Simulation summary

| Compound | Space group | System | Theory | Electronic mean free path at T = 300 K [nm] |
|---|---|---|---|---|
| Mo | Im-3m | - | GGA-PBEsol | 12.70 |
| cubic MgSc | #221 | at the lattice parameters of MgLa | GGA-PBEsol | 2.714 |
| NaCl-type lutetium monosulfide | - | - | GGA-PBEsol | 4.482 |
| hexagonal BaAlSi | #187 | - | GGA-PBEsol | 2.989 |